First-principles data

r2SCAN+rVV10 predicts that orthorhombic S6 Se2 Ta3 W1 (Imm2) has an occupied S 3p band center relative to the Fermi level of -3.41 eV. r2SCAN+rVV10 gives monoclinic Ge3 Te4 (C2/m) an occupied Te 5p band center relative to the Fermi level of -2.69 eV. r2SCAN+rVV10 gives rhombohedral Ge3 Te5 Y8 (R-3m) an occupied Te 5s band center relative to the Fermi level of -12.42 eV, an occupation n_5p per Te atom of 4.6 and an occupied Te 5p band center relative to the Fermi level of -4.08 eV. r2SCAN gives EuPdSb (Pnma) an occupied Sb 5s band center relative to the Fermi level of -9.63 eV, an occupation n_5p per Sb atom of 3.5 and an occupied Sb 5p band center relative to the Fermi level of -2.79 eV.